{"formula": "Zr2MoSi2", "sg": "P4/mbm", "xc": "DFT (PBEsol)", "volume of the unit cell [Å³]": 167.4, "number of atoms in the cell": 10}
{"formula": "Sc4GaN5", "sg": "C2/m", "xc": "DFT-LDA", "volume of the unit cell [Å³]": 212.2, "number of formula units Z": 2}
{"formula": "CuLiO2", "sg": "No. 12", "xc": "optB88-vdW", "volume of the unit cell [Å³]": 76.59, "number of atoms in the cell": 8, "volume per atom [Å³]": 9.573}
{"formula": "RhTa6Se2", "sg": "No. 139", "xc": "r2SCAN+rVV10", "volume of the unit cell [Å³]": 327.2, "number of atoms in the cell": 18, "volume per atom [Å³]": 18.18}